La9Sn3N2 (P-3m1) | r2SCAN | magnetisation: 0.088 T | spin polarisation at Fermi level: 12 %
C3H10CuO8 (P-1) | r2SCAN+rVV10 | energy above hull: 52 meV/atom | cohesive energy: 4.30 eV/atom | density: 2.18 g/cm³